Calculated properties

compound & space group & functional & formation energy [eV per atom] \\
\hline
YLuInF$_7$ & Amm2 & SevenNet-0 (machine-learned potential) & -3.62 \\